DFT results

r2SCAN+U run on mullite-type Mn2LaO5, (110) facet, outermost layer 2 O, subsurface Mn, La, 4 O, La, Mn, 2 O, Mn, 2 O, La and 4 O, from the bulk band edges finished: surface electron affinity = 3.8 eV
HSE06 hybrid DFT run on GaBiSr2O6 (#87), (110) facet, outermost layer a half layer of Sr2O2, subsurface O, from the bulk band edges finished: surface electron affinity = 4.2 eV
HSE06 hybrid DFT run on Cd2TeS (I-42d), (110) surface, ending in Cd over TeS, from the bulk band edges finished: surface electron affinity = 4.4 eV
rSCAN run on titanium disulphide (TiS2), nanosheet finished: electron affinity = 5.8 eV
DFT-LDA run on MgZn2Te3 (Cc), (010) surface, 6.6 Å film finished: surface electron affinity = 3.6 eV
r2SCAN+rVV10 run on cesium aluminum bromide (CsAlBr4) (#62), (001) facet, outermost layer Br, subsurface Br and CsBr2, from the bulk band edges finished: surface electron affinity = 2.5 eV
r2SCAN+D3(BJ)-ATM run on ordered Cs0.5Rb0.5ZnP (#164), (11-20) facet, film thickness 6.1 Å finished: surface electron affinity = 2.2 eV
HISS run on ThLi2K2S4 (#12), (010) facet, film thickness 6.2 Å finished: surface electron affinity = 1.3 eV
r2SCAN meta-GGA run on zinc orthosilicate phase II, (110) facet, outermost layer O, subsurface O and Zn, from the bulk band edges finished: surface electron affinity = 5.3 eV
DFT-LDA run on Pt3HfSe8 (#12), nanosheet, 2-layer slab finished: surface electron affinity = 5.1 eV
HSE06 hybrid DFT run on lanthanum nickel manganese oxide (La2NiMnO6) (#14), (10-1) facet, outermost layer O, subsurface O and O, from the bulk band edges finished: surface electron affinity = 3.7 eV
HSE06 hybrid DFT run on LaCuMgSe3 (P21/m), (101) surface, ending in Se over Mg, from the bulk band edges finished: surface electron affinity = 4.1 eV
HSE06 hybrid DFT run on Ca4P2Te (#122), (110) facet, outermost layer a half layer of Ca, subsurface P, Ca, Te, Ca, P, 2 Ca and P, from the bulk band edges finished: surface electron affinity = 1.0 eV
r2SCAN+U run on NaFeF3 (Cmcm), (130) surface, ending in NaF over 2 F, from the bulk band edges finished: surface electron affinity = 1.0 eV
r2SCAN meta-GGA run on ZnMg2O3 (#164), (10-10) facet, outermost layer O (out of MgO), subsurface Mg (out of MgO) and ZnO, from the bulk band edges finished: surface electron affinity = 4.1 eV
r2SCAN meta-GGA run on RbCrO3Cl (P21/c), (100) surface, ending in O over Rb, from the bulk band edges finished: surface electron affinity = 4.6 eV
r2SCAN meta-GGA run on BeB12C2 (#166), (10-14) facet, outermost layer Be, subsurface 3 B, from the bulk band edges finished: surface electron affinity = 5.0 eV
HSE06 hybrid DFT run on ordered Mg0.5Zn0.5Te (#160), (01-18) facet, outermost layer MgZnTe2, subsurface MgZnTe2, from the bulk band edges finished: surface electron affinity = 3.6 eV
r2SCAN meta-GGA run on BaZrO3 (Imma), (001) surface, ending in half a plane of O over BaZrO, from the bulk band edges finished: surface electron affinity = 2.6 eV
DFT (PBEsol) run on orthorhombic perovskite barium hafnium sulfide, (001) facet, film thickness 10.4 Å (remark: doubtful: the cells may differ in a second way, such as a distortion that only some of them made, so their differences needn't come from the stated change) finished: surface electron affinity = 4.7 eV
r2SCAN+rVV10 run on Bi2TlCl7 (#2), (10-1) facet, outermost layer Cl, subsurface Cl and 3 Cl, from the bulk band edges finished: surface electron affinity = 3.9 eV
r2SCAN+rVV10 run on Hg2CdSeO6 (#2), (100) facet, film thickness 11.9 Å finished: surface electron affinity = 5.4 eV
r2SCAN meta-GGA run on Mg2CaAsSb (#156), (11-20) facet, film thickness 9.0 Å finished: surface electron affinity = 2.9 eV
DFT-LDA run on Mg2Cd3SSe4 (R3m), (11-20) surface, 8.4 Å film finished: surface electron affinity = 4.4 eV